Q: What does r²SCAN give for perovskite lanthanum rhodate?
A: The volume of the conventional unit cell (Z = 4) is 250.6 Å³.

Q: What does r2SCAN+U give for Ba2Ag2CuMgF14 (space group P-1)?
A: The volume of the conventional unit cell (40 atoms) is 546.4 Å³.

Q: What does r2SCAN+D3(BJ) give for HfPtS$_{3}$Se (space group Cm)?
A: The unit cell volume (12 atoms) is 256.9 Å³.

Q: What does r²SCAN give for NbIr$_{2}$Cu$_{3}$Al$_{2}$ (space group P3m1)?
A: The unit cell volume (Z = 1) is 117.2 Å³.

Task: estimate the r²SCAN result for La2YSe (space group P4/nmm).
Answer: unit cell volume (Z = 2) 263.7 Å³

Q: What does PET-OMAD-S (machine-learned potential) give for ordered In$_{0.8}$Al$_{0.2}$P$_{0.2}$As$_{0.8}$ (space group Imm2)?
A: The cell volume V is 530.2 Å³, the number of atoms in the cell is 20 and the volume per atom is 26.51 Å³.

Task: estimate the r²SCAN result for ZrPd4Au3 (space group I4/mmm).
Answer: unit-cell volume 264.0 Å³ and number of atoms in the cell 16

Q: What does r2SCAN+rVV10 give for CsPuBr6 (space group R-3m)?
A: The cell volume (hexagonal axes, 24 atoms) is 876.0 Å³.